Simulation summary

cubic perovskite CaNbO3; MACE-MPA-0 (machine-learned potential); volume of the conventional unit cell: 65.85 Å³; number of atoms in the cell: 5
Y2TaO5 (Pnma, No. 62); r2SCAN; cell volume (Z = 4): 434.2 Å³
In2Al2GaSb5 (C2, No. 5); PBEsol; conventional cell volume: 619.0 Å³; number of atoms in the cell: 20; volume per atom: 30.95 Å³
BaPd2PSb (P4mm, No. 99); PBEsol; volume of the unit cell: 112.9 Å³; number of atoms in the cell: 5